formula & symmetry & method & remark & result \\
\hline
Zr3Be4Si2 & P-3m1 & r²SCAN & the magnetic order is undecided & largest atomic moment 0.11 μB; magnetisation 0.00 T; size of the spin polarisation at Fermi level 0.00 %; lead of parallel spins over the best other order -1 meV per magnetic atom \\
orthorhombic HfTa$_2$As(010) surface & Cmcm & r²SCAN & - & work function 3.3 eV \\
tetragonal MgBeTe$_2$ & I$\bar{4}$2d & r2SCANh & - & computed least direct gap 3.03 eV; density 4.33 g/cm³; energy above competing phases 39 meV/atom \\
Ba3GeO5 & P4/ncc & r2SCAN shifted to the HSE06 gap & - & onset of direct absorption at 1 per μm 5.35 eV; computed onset above band gap 0.68 eV; onset of direct absorption at 10 per μm 6.35 eV; direct absorption at 589 nm 0.00 per μm; efficiency of an ideal solar cell 0.5 μm thick by direct absorption 0.0 % \\